Computed values

1. orthorhombic CuNpTiS$_4$ (space group Imma): r²SCAN volume of the unit cell (28 atoms) 579.0 Å³, volume per atom 20.68 Å³
2. HfTaOs2 (space group Fm-3m): GGA-PBE volume of the unit cell 267.4 Å³, number of formula units Z 4
3. B1 SrTe: GGA-PBE volume of the unit cell 303.8 Å³, number of atoms in the cell 8
4. orthorhombic La$_4$PtCu$_2$Pd (space group Pmm2): HSE volume of the unit cell (Z = 1) 206.4 Å³, volume per atom 25.80 Å³
5. tetragonal Zr$_3$Zn$_4$Se (space group I4/mcm): r²SCAN volume of the unit cell 561.9 Å³, number of formula units Z 4, volume per atom 17.56 Å³
6. tetragonal ordered ZnS$_{0.5}$Se$_{0.5}$ (space group I$\bar{4}$2d): MACE-MPA-0 (machine-learned potential) volume of the unit cell (16 atoms) 350.8 Å³
7. hexagonal CaCu$_3$B$_2$ (space group P6/mmm): SevenNet-l3i5 (machine-learned potential) volume of the unit cell (6 atoms) 71.42 Å³
8. cubic Rb$_3$SF (space group Pm$\bar{3}$m): HSE volume of the unit cell (Z = 1) 152.1 Å³
9. RuZn2 (space group P4/mmm): vdW-DF3-opt1 volume of the unit cell 49.89 Å³, number of formula units Z 1
10. Nb$_2$GaC MAX phase (space group P6$_3$/mmc): r2SCAN+D3(BJ)-ATM volume of the unit cell (Z = 2) 114.6 Å³
11. HfTiSi4C6 (space group Cm): MACE-MPA-0 (machine-learned potential) volume of the unit cell (24 atoms) 283.7 Å³
12. trigonal ZrPt$_2$Se$_6$ (space group P$\bar{3}$m1): r2SCAN+D3(BJ)-ATM volume of the unit cell (9 atoms) 205.7 Å³, volume per atom 22.85 Å³